crystal; symmetry; case; method; remark; result
β-germanium nitride; -; -; DFT-PBEsol; -; softest optical mode frequency at q = 0 (negative if unstable) 105.8 1/cm
Pb3SnTe4; C2/m; -; MS2; doubtful; electron effective mass m* 0.13 m0
Ag2CaF8Ir; P2/m; -; DFT-r2SCAN; -; "distance between the nearest iridium and fluorine atoms 1.94 angstrom; distance between the nearest calcium and fluorine atoms 2.25 angstrom; distance between the nearest silver and fluorine atoms 2.33 angstrom"
CdK2PbRb2SnZn; Cm; 1/1 superlattice; PBE0; -; calculated bandgap 1.0 eV